DFT results

Na₃BF₆ in C2/m by DFT-r2SCAN -> conventional cell volume (40 atoms) 508.4 Å³
ZrVSe2Te2 in P3m1 by r2SCAN+rVV10 -> unit cell volume 155.4 Å³, number of atoms in the cell 6
AlHg₂CuSe₄ in Cm by DFT-r2SCAN -> cell volume V (Z = 2) 406.3 Å³
SrIF in P4/nmm by r2SCAN+rVV10 -> unit cell volume (Z = 2) 158.3 Å³
Ta₂CN in P-3m1 by DFT-HSE06 -> cell volume V 89.00 Å³, number of formula units Z 2
MoTi in I4/mmm by DFT-HSE06 -> cell volume (16 atoms) 252.8 Å³
β-Nb₂C by MACE-MPA-0 (machine-learned potential) -> volume of the unit cell 127.8 Å³, number of formula units Z 3, volume per atom 14.20 Å³
FeCaOSe in Cmc2₁ by DFT-r2SCAN -> unit-cell volume (Z = 4) 300.6 Å³
Na4AuO in Cmcm by optB86b-vdW -> unit-cell volume 544.6 Å³, number of atoms in the cell 24
Al₆CoLa in P4/mmm by PET-OMat-S (machine-learned potential) -> unit cell volume 149.8 Å³, number of formula units Z 1
ordered PbCdS₁.₇₅Se₀.₂₅ in P3m1 by DFT-PBEsol -> unit-cell volume (16 atoms) 472.3 Å³, volume per atom 29.52 Å³
PtPb in P63/mmc by DFT-r2SCAN -> unit cell volume (Z = 2) 89.76 Å³
Sc₄SiSe₃ in I4/mmm by DFT-r2SCAN -> volume of the unit cell (Z = 2) 327.0 Å³
Sc4SiO8 in C2/m by DFT-r2SCAN -> unit cell volume 294.3 Å³, number of formula units Z 2, volume per atom 11.32 Å³
ZnAgLiSiSe₃Te in P1 by DFT-r2SCAN -> unit-cell volume 197.4 Å³, number of atoms in the cell 8
PdMgLi₂O₃ in Pmmm by DFT-r2SCAN -> unit cell volume (7 atoms) 70.70 Å³, volume per atom 10.10 Å³
ZnAuTi in P6₃/mmc by DFT-r2SCAN -> unit cell volume 96.51 Å³, number of formula units Z 2, volume per atom 16.08 Å³
CrTbB₄ in Pbam by DFT-r2SCAN -> unit cell volume 237.6 Å³, number of formula units Z 4
UCuTlS₄ in P2₁/m by DFT-r2SCAN -> unit cell volume (Z = 2) 315.0 Å³
V₂Nb₂CN₃ in Imm2 by DFT-PBEsol -> unit cell volume (Z = 2) 155.2 Å³
RhPt₃Ca₂ in R-3m by mBEEF -> unit-cell volume (hexagonal axes, Z = 3) 325.3 Å³, volume per atom 18.07 Å³
In₃P₂As in P3m1 by PET-OMAD-S (machine-learned potential) -> unit cell volume 157.9 Å³, number of atoms in the cell 6
Sc₂S₃ in R-3c by DFT (LDA) -> cell volume (hexagonal axes, 30 atoms) 601.0 Å³
PbSnB₂O₆ in R-3 by DFT-r2SCAN -> volume of the unit cell (hexagonal axes, Z = 3) 363.6 Å³